Computed values

When intermetallic YCu10Zn2 [#69] is calculated with r²SCAN, the occupation n_4d per Y atom is 2.3, the band center ε_4d − EF of occupied Y states is -2.83 eV, the occupation n_3d per Cu atom is 9.8, the band center ε_3d − EF of occupied Cu states is -3.12 eV, the occupation n_3d per Zn atom is 10 and the band center ε_3d − EF of occupied Zn states is -7.75 eV.

When ScPO4 [P63mc] is calculated with r²SCAN, the energy separation between the two highest valence bands is 0.00 eV.

We ran r²SCAN on V2O3(SeO4)2 [C2/c] and found that its average volume per atom is 13 Å3/atom.

When Ti2V2O7 [C2/m] is calculated with HSE, the ion-clamped dielectric constant is 4.61, the RI is 2.15, the double refraction is 0.091, the below-gap reflectance is 0.133 and the electronic polarizability αe is 17.4 Å³ per formula unit.

When intermetallic Zr3VCo8 [#160] is calculated with r²SCAN, the Bader volume averaged over Zr sites is 13.5 Å^3, the Bader volume averaged over V sites is 12.1 Å^3 and the Bader volume averaged over Co sites is 13.6 Å^3.

We ran r²SCAN on the lanthanum rhodium palladium arsenide La2RhPd3As4 [#115] and found that its bare Drude plasma energy is 3.55 eV, its unscreened plasma energy (minimum over polarisation directions) is 2.71 eV, its lowest plasmon energy is 13.65 eV, its absorptance averaged over the solar spectrum in the opaque limit is 46 %, its luminous transmittance of a 10 nm thick film is 32 % and its hyperbolic bandwidth is 0.00 eV.

When Ba2Nb5O9(001) (P4/mmm)/Bi(01-12) (R-3m) is calculated with r²SCAN+rVV10, the interface separation energy is 0.862 J/m², the shortest interatomic distance across the interface is 3.50 angstrom and the contact potential difference Φ(film) − Φ(substrate) is -2.00 eV.

When rhombohedral ZnIn2S4 [#160] (+1% (0001) biaxial strain) is calculated with HSE06+D3 (remark: without LO-TO splitting), the top zone-centre optical mode is 376 1/cm.

We ran r²SCAN on Na2BaMg(PO4)2 [P-3] and found that its electron effective mass is 0.47 mₑ.

We ran r²SCAN on alpha-Zn2V2O7 and found that its vibrational Helmholtz free energy at 50 K is 71 meV atom⁻¹, its vibrational Helmholtz free energy at 100 K is 69 meV atom⁻¹, its vibrational Helmholtz free energy at 200 K is 58 meV atom⁻¹, its vibrational Helmholtz free energy at 298 K is 41 meV atom⁻¹, its vibrational Helmholtz free energy at 600 K is -49 meV atom⁻¹ and its vibrational Helmholtz free energy at 1000 K is -223 meV atom⁻¹.

When the scandium gallium oxide Sc4Ga2O [#139] is calculated with r²SCAN, the interband contribution to ε2 at 0.5 eV is 16, the interband contribution to ε2 at 0.75 eV is 30, the interband contribution to ε2 at 1 eV is 39, the interband contribution to ε2 at 1.25 eV is 40, the interband contribution to ε2 at 1.5 eV is 25 and the interband contribution to ε2 at 2 eV is 15.

When the neptunium platinum antimonide NpPtSb [#216] is calculated with HSE, the calculated direct band gap is 0.54 eV.